Task: estimate the PET-MAD-S 1.6 (machine-learned potential) result for FrScS₂ (P6₃/mmc).
Answer: volume of the unit cell (8 atoms) 214.2 Å³

Q: What does PBEsol give for BaZrP₂ (R3̄m)?
A: The volume of the unit cell (hexagonal axes, 12 atoms) is 286.3 Å³.